r2SCAN with spin–orbit coupling run on monoclinic Sr2PdRhO6 [C2/m] finished: orbital contribution to the Rh magnetic moment with spins oriented along [0.51 −0.01 1] = 0.034 μB, orbital contribution to the Rh magnetic moment with spins oriented along [−0.03 1 0.04] = 0.068 μB
r²SCAN run on rhombohedral YMnNi2 [R-3m] finished: net spin moment = 0.0 μB/atom
r2SCAN+U run on Mg3Cr4(PO4)6 [P-1] finished: formation energy relative to the convex hull = 0.0 meV atom⁻¹, crystal density = 3.54 g/cm^3
r2SCAN, for the best-conducting or the mean polarisation run on Na3GaV2O4 [R-3m] finished: first plasmon energy Ep (best-conducting or mean polarisation) = 3.07 eV
r²SCAN run on tetragonal Ba4CaZr5O15 [P4/m] finished: mean Bader atomic volume of barium = 22.6 Å^3, mean Bader atomic volume of calcium = 14.1 Å^3, mean Bader atomic volume of zirconium = 9.8 Å^3, mean Bader atomic volume of oxygen = 14.2 Å^3
r2SCAN with HSE06 band edges run on CdZn4Se5 [I-4m2], In on Cd's site, in the growth that favours it most finished: ΔEf(q = +1) with the Fermi energy at the VBM = -1.17 eV, ΔEf(q = 0) with the Fermi energy at the VBM = 0.92 eV, ΔEf(q = -1) with the Fermi energy at the VBM = 3.51 eV
r²SCAN run on CrNi5 [Cmmm] finished: local magnetic moment on Cr = 2.40 μB
r²SCAN run on cubic LiRhPtSi [F-43m] finished: DOS at the Fermi level (SOC included) = 0.31 per eV per atom, cohesion energy calculated with SO coupling = 5.00 eV atom⁻¹